First-principles data

With r2SCAN+rVV10, we obtain for Cl10Hf3 (P-1) a volume of the unit cell (Z = 1) of 366.5 Å³. Calculations on GePtZr2 (P21/m) with r²SCAN yield a cell volume V of 155.4 Å³ and a number of atoms in the cell of 8. Calculations on GeMg3O (Pm-3m) with HSE06 yield a volume of the unit cell (Z = 1) of 74.20 Å³. Calculations on B6Na3O13V (P212121) with LDA yield a cell volume of 924.6 Å³ and a number of atoms in the cell of 92. Calculations on DyGe8Mn4 (I4/mmm) with PBE yield a unit-cell volume (Z = 2) of 412.4 Å³. With r²SCAN, we obtain for LaNb3O6 (P-62m) a conventional cell volume (10 atoms) of 136.2 Å³. With PET-MAD-S 1.6 (machine-learned potential), we obtain for C2MoNb (P4/mmm) a conventional cell volume of 43.44 Å³ and a number of atoms in the cell of 4. With r2SCAN0, we obtain for luberoite (Pt5Se4) a unit cell volume (18 atoms) of 329.6 Å³.